First-principles data

Formula & Symmetry & Functional & Result \\
\hline
BaTh(PO4)2 & C2 & r²SCAN & cell volume per atom 14.6 A^3/atom \\
orthorhombic Ta$_{2}$Co$_{3}$Ni$_{3}$ & Pmmm & r2SCAN with spin–orbit coupling & spin-only saturation magnetization μ₀M_s 0.09 T \\
monoclinic BaSrCrAmO$_{6}$ & C2/c & r2SCAN+U & minimum Cr–O interatomic distance 1.99 Å; minimum Am–O interatomic distance 2.13 Å; minimum Sr–O interatomic distance 2.62 Å; minimum Ba–O interatomic distance 2.75 Å \\
tetragonal La$_{3}$Ag & P4/mmm & r²SCAN & 5d-projected local density of states at the Fermi level per eV per lanthanum atom 1.38; 4f-projected local density of states at the Fermi level per eV per lanthanum atom 0.14; 4d-projected local density of states at the Fermi level per eV per silver atom 0.070 \\
hexagonal Rb$_{2}$ThSi$_{3}$O$_{9}$ & P6$_{3}$/m & r²SCAN & 4p-projected electron count per Rb site in the occupied bands 6.0; VBM-referenced center of mass of the occupied Rb 4p partial DOS -8.85 eV; 6d-projected electron count per Th site in the occupied bands 1.4; VBM-referenced center of mass of the occupied Th 6d partial DOS -2.72 eV; 5f-projected electron count per Th site in the occupied bands 0.6; VBM-referenced center of mass of the occupied Th 5f partial DOS -1.59 eV \\
monoclinic Y$_{3}$Pd$_{2}$Si$_{4}$ & C2/m & r²SCAN & Drude plasma frequency 3.34 eV; RMS Fermi velocity 4.76 ×10⁵ m/s; ρλ 22.5 ×10⁻¹⁶ Ω m²; smallest intraband plasma frequency 2.35 eV; plasma frequency along the direction where it is highest 3.96 eV; resistivity–mean free path product along the best axis 16.9 ×10⁻¹⁶ Ω m² \\
tetragonal Zr$_{12}$TiAl$_{3}$ & P4/mmm & r²SCAN & cell volume per atom 21.3 A^3/atom \\
trigonal Ni$_{2}$Sb$_{2}$Te$_{5}$ & P-3m1 & r2SCAN+rVV10 & magnetic moment 0.00 μB/atom \\